First-principles data

La3BiO6 [R-3, No. 148]
functional: HSE06
calculated minimum direct band gap: 3.97 eV
calculated band gap with SOC: 3.49 eV

Cs2Te5 [C2/m, No. 12]
functional: r2SCAN+SOC
remark: doubtful: it includes the strain energy of another functional's geometry
ΔEf: -0.68 eV atom⁻¹

Ti (0001)/BAs (111)B Schottky contact
functional: r2SCAN+rVV10 with HSE06 band edges
remark: this method failed a lab check: a barrier's change between two metals on one substrate
Schottky barrier height for electrons: 1.01 eV
Schottky barrier height for holes: 0.743 eV

ordered Mg0.25Hg0.75S0.25Se0.75 [P3m1, No. 156]
functional: r2SCAN
C33: 81.89 GPa
C44: 11.63 GPa
isotropic Poisson ratio (VRH): 0.374
aggregate compressional wave velocity VP: 3.243 km/s
vt (polycrystal): 1.455 km/s
θD from elastic constants: 160.8 K